{"compound": "AlGaAsP", "space_group": "R3m", "system": "T = 600 K", "method": "r2SCAN", "3rd-order/2nd-order force ratio in percent for thermal displacements with classical statistics": 21, "% of heat-carrying phonon scattering from 4ph processes": 15, "tunnelling contribution as a percentage of thermal conductivity": 0.00}
{"compound": "Na4PbO4", "space_group": "P-1", "method": "r2SCAN", "me* [mₑ]": 0.45}
{"compound": "KNaMo2O4", "space_group": "R-3m", "method": "r2SCAN+U", "rigidity modulus [GPa]": 57, "Young's modulus [GPa]": 145}
{"compound": "V4BC2", "space_group": "Cmcm", "method": "r2SCAN", "rigidity modulus [GPa]": 164, "Young's modulus [GPa]": 410, "Poisson ratio (ν)": 0.25, "density ρ [g/cc]": 5.76, "bulk modulus −V(∂P/∂V) [GPa]": 274, "AU": 0.18}
{"compound": "C15H13Br2CoN5S", "space_group": "P-1", "method": "r2SCAN+rVV10", "calculated bandgap energy [eV]": 1.6}
{"compound": "V4WMo", "space_group": "F-43m", "method": "PBEsol", "remark": "without LO-TO splitting", "ω_max(Γ) [cm^-1]": 454}
{"compound": "Mo4Ge3Si5", "space_group": "P4mm", "method": "HSEsol", "density of states within about 0.4 eV of the Fermi energy [states/eV per atom]": 0.076}
{"compound": "Ga4InAs2Sb3", "space_group": "Imm2", "system": "(001) in-plane biaxial strain of -1%", "method": "PBEsol", "remark": "without LO-TO splitting", "ω_max(Γ) [cm^-1]": 249}
{"compound": "ZnInGeAs3", "space_group": "Cm", "system": "Ge on In's site, in the growth that favours it most", "method": "r2SCAN+rVV10 with HSE06 band edges", "formation energy for EF in the middle of the band gap [eV]": 0.10}
{"compound": "VLi3Se4", "space_group": "P-43m", "method": "r2SCAN+rVV10", "density of states effective mass for electrons [mₑ]": 3.5, "electron effective density of states (Nc) at 300 K [cm^-3]": 1.7e+20, "splitting between the lowest and second-lowest conduction bands [eV]": 0.00, "effective mass (holes) [mₑ]": 1.6, "hole density-of-states effective mass [mₑ]": 3.7, "effective density of states in the valence band at 300 K [cm^-3]": 1.8e+20}
{"compound": "hexagonal Pt2Si3(0001)/zircon-type ZrSiO4(100) interface", "method": "r2SCAN+rVV10", "smallest cross-interface atomic separation [angstrom]": 1.76, "interface dipole potential step ΔV [eV]": 0.40}
{"compound": "ZnHgF5", "space_group": "C2/c", "method": "HSE06", "calculated bandgap energy [eV]": 0.0}
{"compound": "Mn2MoO6", "space_group": "P42/mnm", "method": "r2SCAN+U", "d ln μ/d ln V of the magnetic moment μ": 0.30, "bulk modulus −V(∂P/∂V) [GPa]": 174}
{"compound": "(110)-oriented germanium(IV) oxide surface", "space_group": "I-42d", "method": "r2SCAN", "surface ionization potential [eV]": 8.1}
{"compound": "Fe5IrPt4", "space_group": "Pmmm", "method": "r2SCAN", "Fe-site μ_spin magnitude (incl. SOC) [Bohr magnetons]": 3.31}
{"compound": "BeRb4Br6", "space_group": "Cm", "method": "r2SCAN+rVV10", "effective mass of holes in the b direction [mₑ]": 6.8, "hole effective mass along [10−1] [mₑ]": 7.0, "effective hole mass 21° away from the [101] direction [mₑ]": 25}
{"compound": "Zn5K2As4", "space_group": "Cmcm", "method": "r2SCAN+rVV10", "formation energy [eV/atom]": -0.4}
{"compound": "rhombohedral diarsenic tritelluride", "system": "electron transport", "method": "r2SCAN+SOC", "remark": "The undoped crystal's own electrons and holes change the coefficient by 10 μV/K or more up to 10¹⁸ per cm³ at 300 K, up to 10¹⁹ at 600 K and up to 10²⁰ at 900 K, and the second set's often at heavier doping and lower temperature too. Those values hang on the gap, and on giving electrons and holes the same relaxation time. r2SCAN usually makes a gap too narrow. HSE06 gives these bands a gap of 0.38 eV", "absolute Seebeck coefficient S(T = 300 K) at doping level N = 1e+18 cm⁻³ [uV/K]": -357, "absolute Seebeck coefficient S(T = 300 K) at doping level N = 1e+19 cm⁻³ [uV/K]": -197, "absolute Seebeck coefficient S(T = 300 K) at doping level N = 1e+20 cm⁻³ [uV/K]": -98, "absolute Seebeck coefficient S(T = 300 K) at doping level N = 1e+21 cm⁻³ [uV/K]": -43}
{"compound": "SnRuFeHf", "space_group": "F-43m", "method": "r2SCAN", "d ln μ/d ln V of the magnetic moment μ": 6.99, "bulk modulus −V(∂P/∂V) [GPa]": 175}
{"compound": "WCo7", "space_group": "P-6m2", "system": "interstitial Co", "method": "r2SCAN", "remark": "with one W atom pushed out of its site", "relaxation volume of one Co interstitial [Å3]": 26.5}
{"compound": "orthorhombic SnS(100)/cubic HfPdSn(110) heterointerface", "method": "r2SCAN+rVV10 with HSE06 band edges", "VBO (film − the substrate) [eV]": -0.36}
{"compound": "AlGa2Ni3", "space_group": "P-3m1", "method": "r2SCAN", "nickel 3d occupation number per atom": 8.9, "nickel 3d band centre (filled states only, Fermi level at zero) [eV]": -2.26, "gallium 4s occupation number per atom": 1.1, "gallium 4s band centre (filled states only, Fermi level at zero) [eV]": -7.95, "gallium 4p occupation number per atom": 2.5, "gallium 4p band centre (filled states only, Fermi level at zero) [eV]": -4.71}
{"compound": "β-dizinc pyrophosphate", "space_group": "C2/m", "system": "Cu_Zn defect", "method": "r2SCAN with HSE06 band edges", "ZPL energy for hole capture by the -1 charge state [eV]": 3.81, "structural relaxation energy after a defect of charge -1 captures a hole [eV]": 1.27, "average phonon energy ⟨ħω⟩ for hole trapping at a defect of charge -1 [meV]": 72, "ΔEb (classical, nonradiative hole capture, q = -1) [eV]": 1.27, "free-to-bound emission peak (radiative hole capture, initial q = -1) [eV]": 2.54, "emission bandwidth at 300 K for hole capture by a center of charge -1 [eV]": 0.76}
{"compound": "α-titanium nitride bromide", "system": "p-type transport", "method": "r2SCAN+SOC", "remark": "The undoped crystal's own electrons and holes change the coefficient by 10 μV/K or more up to 10¹⁸ per cm³ at 900 K, and the second set's often at heavier doping and lower temperature too. Those values hang on the gap, and on giving electrons and holes the same relaxation time. r2SCAN usually makes a gap too narrow. HSE06 gives these bands a gap of 1.61 eV", "absolute Seebeck coefficient S(T = 300 K) at doping level N = 1e+18 cm⁻³ [uV/K]": 473, "absolute Seebeck coefficient S(T = 300 K) at doping level N = 1e+19 cm⁻³ [uV/K]": 275, "absolute Seebeck coefficient S(T = 300 K) at doping level N = 1e+20 cm⁻³ [uV/K]": 88, "absolute Seebeck coefficient S(T = 300 K) at doping level N = 1e+21 cm⁻³ [uV/K]": 25}
{"compound": "HgCd4Se2Te3", "space_group": "R3m", "method": "r2SCAN", "formation energy [eV/atom]": -0.5}
{"compound": "(001)-oriented α-iron tetraphosphide surface", "system": "2 P termination above Fe, from the bulk band edges", "method": "HSE06", "surface ionization potential [eV]": 5.7}
{"compound": "AlMg3Ba4", "space_group": "P4/mmm", "method": "r2SCAN", "formation energy [eV/atom]": -0.1}
{"compound": "rhombohedral LaAlO3", "space_group": "R-3c", "system": "F on O's site next to interstitial H", "method": "r2SCAN", "complex binding energy (energy released on pairing) for (F_O–H_i)^{+2} from F_O^{+1} + H_i^{+1} [eV]": -0.07}
{"compound": "Zn3InAu2", "space_group": "P-4m2", "system": "constrained to the Au2InAl3 lattice", "method": "PBEsol", "density of states within about 0.2 eV of the Fermi energy [states/eV per atom]": 0.340, "direction-averaged Drude plasma frequency [eV]": 8.028, "intraband plasma frequency ωp (E ∥ ab) [eV]": 8.069, "Drude plasma energy ħω_p along the c axis [eV]": 7.946, "direction-averaged ρλ [10⁻¹⁶ Ω m²]": 9.106, "in-plane ρλ product [10⁻¹⁶ Ω m²]": 8.993}
{"compound": "CuNiCo", "space_group": "P4mm", "system": "Co_Ni^{0} defect (next to 4 Cu and 8 Ni), calculated in a cell of 54 atoms", "method": "BEEF-vdW", "density of states within about 0.4 eV of the Fermi energy [states/eV per atom]": 1.137, "spin polarisation of the electronic states near the Fermi level [%]": -65.76, "maximum site-projected spin moment [Bohr magnetons]": 1.736}
{"compound": "La3IrIn3Ge2", "space_group": "P-62m", "method": "r2SCAN", "indium 5s occupation number per atom": 1.1, "indium 5s band centre (filled states only, Fermi level at zero) [eV]": -6.11, "indium 5p occupation number per atom": 1.9, "indium 5p band centre (filled states only, Fermi level at zero) [eV]": -3.14, "germanium 4s occupation number per atom": 1.3, "germanium 4s band centre (filled states only, Fermi level at zero) [eV]": -8.56}
{"compound": "dysprosium disulfide", "space_group": "P4/nmm", "method": "r2SCAN", "density of states at the Fermi level [per eV per atom]": 0.13}